CaV4O9 (P4/n) by r2SCAN+U → unit cell volume 345.5 Å³, number of formula units Z 2
NaLaFe₂O₆ (Fm3̄m) by DFT (r2SCAN) → unit cell volume (Z = 4) 430.4 Å³
Rb₂PbCr₂O₈ (R3̄m) by r2SCAN+rVV10 → unit cell volume (hexagonal axes, Z = 3) 610.7 Å³
Sr₇ZnTa₃₂O₈₈ (P312) by DFT (r2SCAN) → unit cell volume 1668 Å³, number of atoms in the cell 128
MgYNO (Pca21) by DFT (r2SCAN) → unit cell volume 206.9 Å³, number of formula units Z 4, volume per atom 12.93 Å³
InO (Immm) by DFT (r2SCAN) → unit cell volume 146.4 Å³, number of formula units Z 4
Ac6OsI10 (P-1) by r2SCAN+rVV10 → unit cell volume 769.6 Å³, number of atoms in the cell 17, volume per atom 45.27 Å³
Sn₄S₃Te (Cmmm) by DFT (r2SCAN) → unit cell volume (16 atoms) 422.9 Å³